Simulation summary

Formula & Symmetry & System & Method & Result \\
\hline
Y$_3$ZrO$_6$ & R$\bar{3}$, No. 148 & - & r2SCAN meta-GGA & E$_{hull}$ 88 meV/atom; cohesive energy 7.19 eV per atom; density 5.21 g/cm3 \\
C22H32Se4 & P-1 & on the lattice of C22H32S4 & r2SCAN+D3(BJ) & calculated smallest valence-to-conduction band gap at the same k-point 1.676 eV \\
WC-type NbN & P-6m2 & - & r2SCAN meta-GGA & centroid of the Nb-projected phonon DOS 276 cm⁻¹; centroid of the N-projected phonon DOS 529 cm⁻¹ \\
Hf$_4$Ir$_2$In$_5$ & P2/m, No. 10 & - & r2SCAN meta-GGA & calculated band gap 0.00 eV \\
CaAsO$_3$ & P$\bar{1}$, No. 2 & - & r2SCAN meta-GGA & average Bader charge of Ca 1.65 e; average Bader charge of As 2.28 e; average Bader charge of O -1.31 e \\
cubic Laves phase YbAl$_2$ & - & - & HSE06, corrected for spin-orbit coupling & ΔE$_f$ -0.38 eV per atom \\
LaMg$_5$Sn$_2$ & Immm, No. 71 & - & r2SCAN meta-GGA & interband ε$_2$ at 3 eV 15; interband ε$_2$ at 5 eV 3.3 \\
Pd$_4$CuAu & P4/mmm, No. 123 & - & r2SCAN meta-GGA & ΔE$_f$ -0.07 eV per atom \\